Calculated properties

When rhombohedral Pt2SnSiSe2 [R3, No. 146] (temperature: 900, bands: hse06, doping: 19) is calculated with Boltzmann transport at a constant relaxation time (r²SCAN's bands fitted to HSE06's, with spin-orbit coupling), the thermopower at n = 10¹⁹ cm⁻³ and T = 900 K within the constant scattering time approximation is -554 μV K⁻¹, the electron conductivity effective mass at 900 K and a carrier concentration of 10¹⁹ cm⁻³ is 1.56 m₀, the Fermi surface complexity factor at an electron concentration of 10¹⁹ cm⁻³ and 900 K is 2.2, the n-type PF_max (900 K, τ = 10 fs) is 55.3 μW/(cm K²), the maximum n-type power factor along the best axis at 900 K (τ = 10 fs) is 57.5 μW/(cm K²) and the n-type PF_best/PF_worst at 900 K and the optimal doping for the best axis is 1.1.